Computed values

SrMg$_4$Sn$_2$ (P4$_2$/mnm, #136) by r²SCAN -> energy above the ground-state hull 17 meV atom⁻¹, cohesive energy per atom 2.55 eV atom⁻¹, Fermi-level density of states 0.38 per eV per atom, unenhanced Sommerfeld coefficient γ 6.30 mJ/(mol K²), mass density 3.81 g cm⁻³, formation energy with SOC -0.382 eV atom⁻¹
BaSr$_3$Ga (C2/m, #12) by r²SCAN -> energy above the ground-state hull 49 meV atom⁻¹, cohesive energy per atom 2.22 eV atom⁻¹, Fermi-level density of states 0.58 per eV per atom, unenhanced Sommerfeld coefficient γ 6.85 mJ/(mol K²), mass density 3.38 g cm⁻³